DFT results

We ran WC on RaSrS₂ (#166) and found that its calculated bandgap is 2.2 eV.
When nickel disilicide (NiSi₂) (#64) is calculated with r²SCAN, the real part ε1 of the complex permittivity for 633 nm light is 6.7 and the ε2 at 633 nm is 18.
When K₂CdSb(SH)S₃ (#2) is calculated with r2SCAN+rVV10, the one-dimensional rms displacement of K atoms at 0 K is 0.069 Å, the one-dimensional rms displacement of Cd atoms at 0 K is 0.047 Å, the one-dimensional rms displacement of Sb atoms at 0 K is 0.043 Å, the one-dimensional rms displacement of H atoms at 0 K is 0.182 Å and the one-dimensional rms displacement of S atoms at 0 K is 0.063 Å.
We ran r²SCAN on BaPr₂CoS₅ (#140) (600 K) and found that its lattice contribution to the thermal conductivity is 0.85 W/m-K, its isotopically pure lattice thermal conductivity is 0.85 W/m-K, its lattice thermal conductivity including grain-boundary scattering (100 nm grains) is 0.76 W/m-K, its lattice component of thermal diffusivity is 0.50 mm²/s, its volumetric heat capacity at constant volume is 1.72 MJ/(m³ K) and its heat-capacity-weighted relative anharmonic linewidth (% of phonon frequency) is 7.3.
When AcWN₃ (#161) is calculated with r²SCAN, the N 2p orbital occupancy per atom is 4.0 and the nitrogen 2p band centre (filled states only, valence band top at zero) is -2.87 eV.
We ran r²SCAN on Sc₂PdAuGa₄ (#38) and found that its nearest-neighbour spacing d(Ga–Ga) is 2.53 Å, its NN Pd–Ga separation is 2.55 Å, its NN Au–Ga separation is 2.60 Å, its NN Sc–Pd separation is 2.82 Å and its NN Sc–Au separation is 2.86 Å.
We ran r²SCAN on V₆MoIr (#38) and found that its G is 74.5 GPa, its modulus of elasticity in tension is 202 GPa, its negative ratio of transverse to axial strain is 0.36, its volumetric mass density is 9.14 g/cm3, its incompressibility K is 235 GPa and its A^U is 0.76.
When CaLaRuCu (#38) is calculated with r²SCAN, the wavenumber of the lowest-lying optical phonon at the Brillouin zone centre (negative if imaginary) is 63.48 cm⁻¹.
When KMg₄Sb₃ (#123) is calculated with AM05, the mean atomic volume is 31 Å³/atom.
When C₂H₄Sb₄ (#14) (+1% biaxial strain parallel to (010)) is calculated with HSE12s, the calculated bandgap is 0.0 eV.
We ran r²SCAN on LaAl(BO₃)₂ (#148) and found that its mean atomic volume is 11 Å³/atom.
We ran r2SCAN+rVV10 on CeAl₂Ge₂ (#164) and found that its volumetric mass density is 5.17 g/cm3, its signed distance to the hull of all other phases (positive above) is -29 meV atom⁻¹, its E_coh per atom is 4.49 eV per atom and its D(EF) is 0.44 per eV per atom.
We ran GGA-PBEsol on KBaRu₂O₆ (#47) and found that its net spin moment is 0.2 μ_B/atom.
We ran r2SCAN+rVV10 on La₃BiTe₃ (#148) and found that its electron mass m* in the basal (ab) plane is 0.61 m_e and its effective mass of electrons along the crystallographic c axis is 0.44 m_e.
We ran TPSS on Sc₃Ga₂Al₃P₈ (#35) (+1.6% biaxial strain parallel to (001), zero out-of-plane strain) and found that its electron effective mass is 0.35 m_e.
When Ba₄LaTa₁₀O₃₀ (#44) is calculated with r²SCAN, the Fermi-level density of states is 0.10 per eV per atom.
We ran r2SCAN+U on sodium nickel carbonophosphate (Na₃Ni(CO₃)(PO₄)) (#11) and found that its net spin moment is 0.0 μ_B/atom.
We ran r2SCAN+rVV10 on MnAu₂(CN)₈·8H₂O (#2) and found that its electron density-of-states effective mass is 3.3 m_e, its conduction band effective density of states Nc at 300 K is 1.5e+20 cm⁻³, its gap to the next-higher conduction band in the same spin channel is 0.08 eV, its energy separation to the opposite-spin conduction band minimum is 0.00 eV, its valence-band density-of-states effective mass is 12 m_e and its effective DOS Nv (T = 300 K) is 9.8e+20 cm⁻³.
We ran r2SCAN with HSE06 band edges on interstitial Sb in LaSbO4 (P21/c) (in the growth that favours it most) (remark: further charges may be stable) and found that its formation energy with the Fermi level at midgap is 2.21 eV.
When Sr₂ScAlSe₅ (#36) is calculated with r2SCAN with spin–orbit coupling, the intrinsic Seebeck coefficient along the a axis at 900 K is -706 uV/K, the intrinsic Sbb(900 K) is 847 uV/K and the intrinsic Seebeck coefficient along the c axis at 900 K is -548 uV/K.
We ran r²SCAN on WRu₂Ir (#63) and found that its electric field gradient Vzz at W is -7.76 ×10²¹ V/m², its η of the EFG at W is 0.00, its electric field gradient Vzz at Ru is -4.32 ×10²¹ V/m², its Ru quadrupolar coupling magnitude is 48.0 MHz and its highest Ru NQR frequency is 14.4 MHz.
We ran r²SCAN on MgNiPt2 (Cmmm) and found that its reflectivity for light of wavelength 450 nm is 58 %, its reflectivity for light of wavelength 550 nm is 59 %, its reflectivity for light of wavelength 633 nm is 62 % and its reflectivity for light of wavelength 650 nm is 63 %.
When PaOTe (P4/nmm) is calculated with r2SCAN+rVV10, the mean atomic volume is 22 Å³/atom.
We ran GGA-PBEsol on TaNb2N3 (Cm) and found that its enthalpy of formation is -1.3 eV per atom.